Computed values

Formula & Functional & Rigidity modulus [GPa] & Young modulus [GPa] & Poisson's ratio (μ) & Theoretical density [g/cm³] & Hydrostatic bulk modulus [GPa] & Universal anisotropy factor A_U \\
\hline
langbeinite-type Cs2Mg2W3O12 & r2SCAN meta-GGA & 30.4 & 74.0 & 0.22 & 5.41 & 43.5 & 0.04 \\